Formula	Space group	Case	Theory	Result
La5Sb4S	I4/m	-	r2SCAN+rVV10	net spin moment 0.00 μB per atom
V₅Pt	C2/m	with the lattice vectors of Ta₅Pt	PBEsol	lowest zone-center optical phonon frequency (negative if imaginary) 68.84 cm⁻¹
Fe8Ge2B3	Pmmn	-	r2SCAN	log-log slope of magnetic moment versus volume 0.92; bulk modulus B 183 GPa
RbEuS₂	R3̄m	-	r2SCAN+rVV10	E_form -1.86 eV/atom